Computed values

Q: What does r²SCAN give for trigonal SrBiAsO6 in P312, trigonal?
A: The volume is 14 Å³ per atom.